formula & symmetry & theory & volume of the unit cell (12 atoms) [Å³] \\
\hline
titanium tungsten silicide (TiWSi$_4$) & #129 & GGA-PBEsol & 163.4 \\